| Formula | Symmetry | Functional | Remark | Effective mass of electrons [m_0] |
|---|---|---|---|---|
| LiZrRuP | F-43m, No. 216 | DFT (PBEsol) | doubtful | 0.43 |
| CsAuSnSe3 | C2/m, No. 12 | r²SCAN+rVV10 | - | 0.46 |